compound & symmetry & system & functional & remark & result & experimental value \\
\hline
Co/GaAs(100) Schottky junction & - & - & r2SCAN with HSE06 band edges & this method failed a lab check: a barrier's change between two contacts on one III–V crystal; this method failed a lab check: a barrier's change between two nitrides or other such compounds on Si or Ge & Schottky barrier Φ$_{n}$ 0.675 eV; Schottky barrier Φ$_{p}$ 0.551 eV & Co on GaAs: Schottky barrier for electrons = 0.86 eV (300 K, n-type, highest reported value), Schottky barrier for holes = 0.61 eV (p-type, I-V) \\
NiO$_{2}$Pt & - & (11-20)-oriented slab, about 7 Å thick (on the ordered crystal's own axes), with Co for the outermost Ni & DFT-r2SCAN & - & average DOS within approximately ±0.2 eV of the Fermi level 0.383 states/eV per atom; spin polarization near E$_{F}$ 68.49 %; largest local magnetic moment (spin contribution) 2.170 μ_B & - \\
orthorhombic As$_{3}$BiGa$_{4}$ & Amm2 & at 300 K & r2SCAN+rVV10 & metallic, and in good metals electrons carry most of the heat; the lattice part leaves out scattering by electrons, so may be too high & phononic part of the thermal conductivity for heat flow along the crystallographic a axis 17 W/(m K); phonon thermal conductivity along b 12 W/(m K); κ$_{L}$,c 12 W/(m K) & - \\
BaBiNbO6 & P-31c & - & DFT-r2SCAN & - & conduction-band Fröhlich electron–phonon coupling constant 3.11; binding energy of the electron polaron 155 meV; mean polar LO phonon energy 52 meV & - \\